Tl2Ag2Se3S in C2, No. 5; r2SCAN+rVV10; solar absorptance of an opaque sample 68 %; daylight transmittance of a 10 nm film 49 %; spectral width of the indefinite-permittivity range 0.00 eV; mean ε2 over 800–2500 nm (interband only, no Drude term) 6.4
Cs4NaAu3 in Pmm2, No. 25; r2SCAN meta-GGA; solar absorptance of an opaque sample 72 %; daylight transmittance of a 10 nm film 60 %; spectral width of the indefinite-permittivity range 0.00 eV; mean ε2 over 800–2500 nm (interband only, no Drude term) 9.3
Zr2SbAs in R3m, No. 160; r2SCAN meta-GGA; solar absorptance of an opaque sample 47 %; daylight transmittance of a 10 nm film 24 %; spectral width of the indefinite-permittivity range 0.00 eV; mean ε2 over 800–2500 nm (interband only, no Drude term) 38
Tl3BiPo in P21/m, No. 11; r2SCAN+rVV10; solar absorptance of an opaque sample 43 %; daylight transmittance of a 10 nm film 17 %; spectral width of the indefinite-permittivity range 0.00 eV; mean ε2 over 800–2500 nm (interband only, no Drude term) 25
NiInTaSe3 in P21/m, No. 11; r2SCAN meta-GGA; solar absorptance of an opaque sample 62 %; daylight transmittance of a 10 nm film 32 %; spectral width of the indefinite-permittivity range 0.00 eV; mean ε2 over 800–2500 nm (interband only, no Drude term) 7.4
HfSe in P-6m2, No. 187; r2SCAN meta-GGA; solar absorptance of an opaque sample 53 %; daylight transmittance of a 10 nm film 26 %; spectral width of the indefinite-permittivity range 0.00 eV; mean ε2 over 800–2500 nm (interband only, no Drude term) 16
Ag8OF6 in R-3, No. 148; r2SCAN meta-GGA; solar absorptance of an opaque sample 81 %; daylight transmittance of a 10 nm film 70 %; spectral width of the indefinite-permittivity range 0.00 eV; mean ε2 over 800–2500 nm (interband only, no Drude term) 2.2
antiperovskite Sc3AlC; r2SCAN meta-GGA; solar absorptance of an opaque sample 53 %; daylight transmittance of a 10 nm film 24 %; mean ε2 over 800–2500 nm (interband only, no Drude term) 19
Pa3N4Se in P4/mmm; r2SCAN meta-GGA; solar absorptance of an opaque sample 69 %; daylight transmittance of a 10 nm film 57 %; spectral width of the indefinite-permittivity range 0.00 eV; mean ε2 over 800–2500 nm (interband only, no Drude term) 2.5
KHgAs in P63/mmc; r2SCAN+rVV10; solar absorptance of an opaque sample 67 %; daylight transmittance of a 10 nm film 50 %; spectral width of the indefinite-permittivity range 0.00 eV; mean ε2 over 800–2500 nm (interband only, no Drude term) 8.0
KCuZrTe2Se in Cmcm, No. 63; r2SCAN+rVV10; solar absorptance of an opaque sample 66 %; daylight transmittance of a 10 nm film 35 %; spectral width of the indefinite-permittivity range 0.00 eV; mean ε2 over 800–2500 nm (interband only, no Drude term) 5.3
RhVSe4 in Cm, No. 8; r2SCAN+rVV10; solar absorptance of an opaque sample 57 %; daylight transmittance of a 10 nm film 26 %; spectral width of the indefinite-permittivity range 0.00 eV; mean ε2 over 800–2500 nm (interband only, no Drude term) 12